DFT results

crystal & space group & method & theoretical distance of the quasiparticle gap (G₀W₀ with SOC) from 0.95 eV [eV] \\
\hline
tetragonal calcium rhodium hydride Ca$_{2}$RhH$_{5}$ & I4mm, #107 & derived from G0W0@r2SCAN (with r2SCAN's spin-orbit coupling added) & 0.66 \\